Simulation summary

compound & space group & method & result \\
\hline
indium scandium aluminum nitride (InScAl$_4$N$_6$) & #8 & MACE-MPA-0 (machine-learned potential) & cell volume V (24 atoms) 289.7 Å³ \\
anti-Ruddlesden-Popper Sr4Sb2O & I4/mmm & r2SCAN0 & cell volume V (14 atoms) 425.5 Å³; volume per atom 30.39 Å³ \\
Co$_2$Ni$_2$SiGe$_3$ & #6 & MACE-MPA-0 (machine-learned potential) & cell volume V 104.5 Å³; number of formula units Z 1 \\
gallium aluminum phosphide (GaAlP$_2$) & #115 & DFT-PBE & cell volume V 83.46 Å³; number of formula units Z 1; volume per atom 20.86 Å³ \\
Fe2P-type Pd$_2$Si & - & DFT-r2SCAN & cell volume V (Z = 3) 127.0 Å³ \\
AlVO4 & P-1 & DFT-r2SCAN & cell volume V (36 atoms) 424.1 Å³ \\
Sn$_3$SiC$_4$ & #215 & LAK & cell volume V (8 atoms) 118.4 Å³ \\
monoclinic InSe & - & PBE+D3(BJ) & cell volume V 205.9 Å³; number of atoms in the cell 8 \\
calcium zinc oxide (CaZn$_3$O$_4$) & #166 & rigid-ion Morse (force field) & cell volume V (hexagonal axes, Z = 3) 242.7 Å³ \\
Mg-Pt-Co-Ni compound Mg$_3$Pt$_6$CoNi$_2$ & #12 & MACE-MPA-0 (machine-learned potential) & cell volume V 347.4 Å³; number of atoms in the cell 24 \\
tantalum vanadium molybdenum selenide (Ta$_3$V$_3$MoSe$_{14}$) & #146 & r2SCAN+D4 & cell volume V (hexagonal axes, Z = 3) 1372 Å³ \\
magnesium cobalt nickel carbide (MgCoNi$_2$C) & #123 & DFT (LDA) & cell volume V 51.47 Å³; number of formula units Z 1; volume per atom 10.29 Å³ \\